Simulation summary

MnZn₂O₃ (manganese zinc oxide) in Cc; DFT-HSE06; calculated largest gap near EF 1.836 eV; calculated energy gap between occupied and unoccupied states 1.836 eV; max. atomic spin moment ms 4.472 Bohr magnetons
SrGaSiH in P3m1, (11-20) surface, 4.2 Å film; DFT-PBEsol; surface energy γ 0.9 J/m^2
Ce₄SnSe₃ (cerium tin selenide) in I4/mmm, Sn-119 Mossbauer data; r2SCAN+rVV10; Sn Mössbauer shift δ (w.r.t. CaSnO₃ or SnO₂) 2.03 mm/s
BaAg₃ intermetallic in R3̄m; DFT-r2SCAN; imaginary part of the dielectric constant due to interband transitions at 3 eV 4.8; imaginary part of the dielectric constant due to interband transitions at 5 eV 4.3
ordered Hf₀.₅Ti₀.₅N in R3̄m; DFT-r2SCAN; atomic volume 11 A^3/atom
YNi5B2 in Immm; DFT-r2SCAN; calculated E_gap 0.0 eV
LaFe₂SnO₆ (lanthanum iron tin oxide) in P1; r2SCAN+U; 45 component of the elastic stiffness tensor in Voigt notation -1.4 GPa; 46 component of the elastic stiffness tensor in Voigt notation -9.8 GPa; 56 component of the elastic stiffness tensor in Voigt notation 4.7 GPa
Mo4Se3 in R-3m; DFT-r2SCAN; atomic volume 18 A^3/atom